DFT results

[DD-RSH-CAM] YSc2N3 (yttrium scandium nitride) (space group P-3m1, trigonal), Sc_i center (remark: further charges may be stable): transition level ε(3+/2+) measured from the VBM = 0.92 eV, transition level ε(3+/2+) measured down from the CBM = 0.00 eV, transition level ε(2+/1+) measured from the VBM = 0.92 eV, transition level ε(2+/1+) measured down from the CBM = 0.00 eV, transition level ε(1+/0) measured from the VBM = 0.92 eV, transition level ε(1+/0) measured down from the CBM = 0.00 eV
[r²SCAN+rVV10] hexagonal Yb3Si5 (10-10)/rhombohedral Al2O3 (0001) junction: shortest nearest-neighbor distance across the interface = 2.39 angstrom, interface dipole = 1.07 eV
[r²SCAN+rVV10] AgNi5Te8 (space group I-4m2): near-Fermi-level density of states (DOS, window half-width ≈ 0.4 eV) = 0.620 states/eV per atom
[r2SCAN] Ba1 Br2 Ca1 F2 (space group P4mm, tetragonal) (remark: without LO-TO splitting): highest-frequency Γ mode without LO–TO splitting = 292 cm^-1
[HSE06] Ag2 In2 Se1 Te3 (space group C2, monoclinic), I_Te center (site 1 of 2), substitution level 1/12: theoretical largest eigenvalue gap in the neighborhood of the Fermi level = 0.821 eV, theoretical HOMO-LUMO energy gap ΔEHL = 0.000 eV
[r2SCAN] BiAm3Sn4O14 (bismuth americium tin oxide) (space group R-3m, rhombohedral): valence-band effective DOS at room temperature = 2.4e+20 cm^-3, VB1–VB2 splitting in the spin channel of the VBM = 0.00 eV, energy distance to the opposite-spin VBM = 2.27 eV
[r2SCAN] 2H-carborundum, inner-shell 2p electrons of Si atoms, reference: silicon, in space group 227: core-level-to-VBM binding energy difference = 99.23 eV, core-level shift = 0.44 eV, initial-state CLS = -0.38 eV, final-state contribution to the core-level shift = 0.82 eV
[HSE06] C6H8I2N2Ni (space group P2/c): effective mass of electrons = 1.88 mₑ